{"formula": "calcium metaborate(II)", "case": "ion: Mn2+", "xc": "r2SCAN+U, scaled to measurement", "r2SCAN+U-derived photon energy of Mn(II) emission [eV]": 2.31}
{"formula": "Sc3Ir7Si4", "sg": "C2/m", "xc": "DFT-r2SCAN", "unscreened plasma frequency [eV]": 2.58, "Fermi velocity v_F (rms) [×10⁵ m/s]": 3.44, "product of resistivity and mean free path [×10⁻¹⁶ Ω m²]": 28.3, "ħω_p,min [eV]": 1.63, "highest plasma frequency ω_p in any direction [eV]": 3.21, "ρλ along the most favorable axis [×10⁻¹⁶ Ω m²]": 19.8}
{"formula": "As1 Ga2 Sb1", "sg": "Pmn2₁", "case": "Fe_Ga (next to 1 As and 3 Sb), 1 in 16", "lab value": "undoped GaAs0.5Sb0.5 (alloy, F-43m): band gap = 0.81 eV", "xc": "DFT-HSE06", "remark": "doubtful: the run may have ended in a false, metastable or unconverged electronic or spin state", "calculated largest eigenvalue gap in the neighborhood of the Fermi level [eV]": 0.330, "calculated occupied-unoccupied gap [eV]": 0.000, "net magnetic moment of the simulation cell (spin only) [Bohr magnetons]": 3, "maximum site-projected spin moment [Bohr magnetons]": 3.337}
{"formula": "Y4AlN3", "sg": "P63/mmc", "xc": "DFT-r2SCAN", "average interband contribution to Im(ε) in the 800–2500 nm range": 15}
{"formula": "Cs2SeI4", "sg": "I4/mmm", "xc": "r2SCAN+rVV10", "bulk modulus K [GPa]": 10}
{"formula": "Mn-Fe-Co compound MnFe₄Co", "sg": "P3m1", "xc": "DFT-PBEsol", "cell parameter a [Å]": 2.433, "cell length c [Å]": 11.58, "mass density [g/cm3]": 9.428, "average nearest-neighbor distance ⟨d_NN⟩ [Å]": 2.371, "separation of the closest pair of atoms [Å]": 2.355}
{"formula": "TeS₂ (tellurium disulfide)", "sg": "C2", "case": "+1.2% biaxial strain in the (100) plane", "xc": "rev-vdW-DF2", "remark": "doubtful: it relaxed to a cell whose proportions differ from the given one's by over 8%", "energy relative to the unstrained structure [meV per atom]": 1.087, "average in-plane stress (σ_xx + σ_yy)/2 (tensile > 0) [GPa]": 0.579}
{"formula": "ZnGaNOF6", "sg": "P3", "xc": "HSE06+D3", "calculated energy band gap [eV]": 5.04}
{"formula": "TiZnGe", "sg": "P-6m2", "xc": "DFT-HSE06", "remark": "doubtful: it relaxed to a cell whose proportions differ from the given one's by over 8%", "min. optical phonon freq. at Γ (imag. as negative) [1/cm]": 71.30}
{"formula": "Y6AsP4Bi", "sg": "C2/m", "case": "+1.6% uniaxial strain along [001]", "xc": "DFT-r2SCAN", "DOS near E_F (about ±0.4 eV) [states/eV per atom]": 0.105, "energy relative to the unstrained structure [meV per atom]": 2.381, "σ_uniaxial (tensile > 0) [GPa]": 1.980}
{"formula": "scandium hafnium rhodium silicide ScHfRh₄Si₂", "sg": "Amm2", "xc": "DFT-r2SCAN", "Sc 3d projected DOS at the Fermi level (states/eV per Sc atom)": 0.36, "Hf 5d projected DOS at the Fermi level (states/eV per Hf atom)": 0.37, "Rh 4d projected DOS at the Fermi level (states/eV per Rh atom)": 0.38, "Si 3p projected DOS at the Fermi level (states/eV per Si atom)": 0.20}
{"formula": "As1 Ba5 O1 Sb2", "sg": "Cmc2₁", "xc": "r2SCAN+rVV10", "electron effective mass along the c axis [m₀]": 0.93, "electron effective mass along the a axis [m₀]": 8.8, "effective electron mass in the b direction [m₀]": 12}